First-principles data

DFT (PBEsol) run on Au2TiHf (#12) (remark: doubtful: it relaxed to a cell whose proportions differ from the given one's by over 8%) finished: magnetic moment = 0.26 μB per atom
PBEsol+SOC run on MnCo (#221) finished: magnetic moment = 2.02 μB per atom
r2SCAN meta-GGA run on Nb2CP MAX phase finished: magnetic moment = 0.00 μB per atom
PBEsol+SOC run on Ru2CrSi (#166) finished: magnetic moment = 0.00 μB per atom
r2SCAN meta-GGA run on Ga2NiSe4 (#111) finished: magnetic moment = 0.29 μB per atom
r2SCAN meta-GGA run on AgSnZnMnSe4 (C2), spins parallel finished: magnetic moment = 0.51 μB per atom
r2SCAN+D4 run on GeSeS (P21/c) finished: magnetic moment = 0.00 μB per atom
r2SCAN+rVV10 run on Tl2PuBr6 (P-31m) finished: magnetic moment = 0.00 μB per atom
r2SCAN+rVV10 run on Cd2Re2WTaTi4 (#99) finished: magnetic moment = 0.00 μB per atom
r2SCAN meta-GGA run on Zr2Se3 (C2/m) finished: magnetic moment = 0.00 μB per atom
r2SCAN meta-GGA run on BiCoTh (#216) finished: magnetic moment = 0.00 μB per atom
r2SCANh run on Cd16Ge15RuN32 (#1) finished: magnetic moment = 0.00 μB per atom
r2SCAN+rVV10 run on Bi5SnSr8 (#82) finished: magnetic moment = 0.00 μB per atom
r2SCAN+rVV10 run on KGe3P3 (#62) finished: magnetic moment = 0.00 μB per atom
DFT-LDA run on VSn4S10 (P-3m1) finished: magnetic moment = 0.07 μB per atom
DFT (PBEsol) run on CoRb2F4 (#139), spins alternating (001) planes finished: magnetic moment = 0.00 μB per atom
r2SCAN meta-GGA run on Eu(CH3ON)2(HCO2)3 (C2) finished: magnetic moment = 0.24 μB per atom
r2SCAN+rVV10 run on In2SbTe (#123) finished: magnetic moment = 0.00 μB per atom
GAM run on MnPdNi (C2/m), at 7.5 GPa finished: magnetic moment = 1.61 μB per atom
r2SCAN+rVV10 run on RhLaTeO6 (#149) finished: magnetic moment = 0.00 μB per atom
r2SCAN meta-GGA run on Ni8RhIr2 (C2/m) finished: magnetic moment = 0.78 μB per atom
r2SCAN+rVV10 run on Mo3O8 (#65) finished: magnetic moment = 0.00 μB per atom
r2SCAN meta-GGA run on PtNiMnV (#47) finished: magnetic moment = 0.46 μB per atom
r2SCAN meta-GGA run on NbNiSr2O6 (#87) (remark: the magnetic order is undecided) finished: magnetic moment = 0.00 μB per atom